Computed values

HSEsol gives Mg2RuFeO6 (R3) (R3 order with 23% unlike pairs) (remark: doubtful: the run may have ended in a false, metastable or unconverged electronic or spin state) a net magnetic moment of 0.3 μB per atom.
r2SCAN+rVV10 predicts that Ag2GeTeS2 (No. 9) has a net magnetic moment of 0.0 μB per atom.